La2Zn3Si (lanthanum zinc silicide) [Fmmm] / r2SCAN / ρλ product along the least favorable axis 36.6 ×10⁻¹⁶ Ω m² / spin polarization of the current 29 %
Zr-Ti-Cu-Zn compound ZrTiCuZn [Pma2] / r2SCAN / ρλ product along the least favorable axis 30.0 ×10⁻¹⁶ Ω m² / spin polarization of the current -11 %
Zr2Ti2Co2In5 [P2/m] / r2SCAN / ρλ product along the least favorable axis 97.3 ×10⁻¹⁶ Ω m²
Sr2Cu4SbAs3 [P-4m2] / r2SCAN / ρλ product along the least favorable axis 73.4 ×10⁻¹⁶ Ω m²
CrCaOTe2 [C2/m] / r2SCAN / ρλ product along the least favorable axis 164 ×10⁻¹⁶ Ω m²
Hf2CoGe [Amm2] / r2SCAN / ρλ product along the least favorable axis 36.7 ×10⁻¹⁶ Ω m²
La-Ag-In compound La4AgIn3 [P4/mmm] / r2SCAN / ρλ product along the least favorable axis 24.9 ×10⁻¹⁶ Ω m² / spin polarization of the current -5 %
Sc-Ru-Zn compound Sc2RuZn3 [R-3m] / r2SCAN / ρλ product along the least favorable axis 16.0 ×10⁻¹⁶ Ω m²
Mg-Ir-Pd compound Mg8Ir2Pd [Immm] / r2SCAN / ρλ product along the least favorable axis 19.4 ×10⁻¹⁶ Ω m²
Co-Ni-Ir compound Co2NiIr [I-4m2] / r2SCAN / ρλ product along the least favorable axis 8.38 ×10⁻¹⁶ Ω m² / spin polarization of the current 26 %
ZrRh6Ge4 (zirconium rhodium germanide) [P-6m2] / r2SCAN / ρλ product along the least favorable axis 24.8 ×10⁻¹⁶ Ω m²
Sr-Ir-In compound SrIrIn5 [P4/mmm] / r2SCAN / ρλ product along the least favorable axis 25.7 ×10⁻¹⁶ Ω m²
Y-Pt-Al compound YPtAl11 [C2/m] / r2SCAN / ρλ product along the least favorable axis 15.3 ×10⁻¹⁶ Ω m²
CeRhSi2 (cerium rhodium silicide) [Cmcm] / r2SCAN / ρλ product along the least favorable axis 42.3 ×10⁻¹⁶ Ω m²
Sc-Fe-Co compound Sc2Fe3Co [P63/mmc] / r2SCAN / ρλ product along the least favorable axis 26.7 ×10⁻¹⁶ Ω m² / spin polarization of the current 66 %
TmPtAs (thulium platinum arsenide) [P63/mmc] / r2SCAN / ρλ product along the least favorable axis 46.0 ×10⁻¹⁶ Ω m²
CaYSb [I4/mmm] / r2SCAN+rVV10 / ρλ product along the least favorable axis 135 ×10⁻¹⁶ Ω m² / spin polarization of the current 19 %
La6SnSb [P4/mmm] / r2SCAN / ρλ product along the least favorable axis 14.1 ×10⁻¹⁶ Ω m²
Ti-Ta-Nb compound Ti5TaNb6 [Cmmm] / r2SCAN / ρλ product along the least favorable axis 14.2 ×10⁻¹⁶ Ω m²
LaPdCuP2 (lanthanum palladium copper phosphide) [I-4m2] / r2SCAN / ρλ product along the least favorable axis 27.2 ×10⁻¹⁶ Ω m²
La2Au4GaGe3 (lanthanum gold gallium germanide) [P-4m2] / r2SCAN / ρλ product along the least favorable axis 24.5 ×10⁻¹⁶ Ω m²
AcScPd2Ga2 [P-3m1] / r2SCAN / ρλ product along the least favorable axis 17.1 ×10⁻¹⁶ Ω m²
La4SiAs2Se [P2/m] / r2SCAN+rVV10 / ρλ product along the least favorable axis 130 ×10⁻¹⁶ Ω m²
Sr2Pd2Pt [C2/c] / r2SCAN / ρλ product along the least favorable axis 56.9 ×10⁻¹⁶ Ω m²
La3IrBiO (lanthanum iridium bismuth oxide) [P21/m] / r2SCAN+rVV10 / ρλ product along the least favorable axis 68.0 ×10⁻¹⁶ Ω m²
Y6MnAs2 [P-62m] / r2SCAN+rVV10 / ρλ product along the least favorable axis 84.6 ×10⁻¹⁶ Ω m² / spin polarization of the current 33 %
HfTi2Pd4As4 (hafnium titanium palladium arsenide) [Pm] / r2SCAN / ρλ product along the least favorable axis 278 ×10⁻¹⁶ Ω m²
YMg3Co8 [R3m] / r2SCAN / ρλ product along the least favorable axis 18.1 ×10⁻¹⁶ Ω m² / spin polarization of the current 50 %
Sr-Ga-Sn compound Sr3Ga2Sn3 [Cmcm] / r2SCAN / ρλ product along the least favorable axis 86.5 ×10⁻¹⁶ Ω m²
Mg5Ga4Al [P4/mmm] / r2SCAN / ρλ product along the least favorable axis 10.1 ×10⁻¹⁶ Ω m²
Pt9Sn2Sb [P4/mmm] / r2SCAN / ρλ product along the least favorable axis 41.4 ×10⁻¹⁶ Ω m²
Rh-Ir-Pt compound RhIr2Pt [R3m] / r2SCAN / ρλ product along the least favorable axis 6.24 ×10⁻¹⁶ Ω m²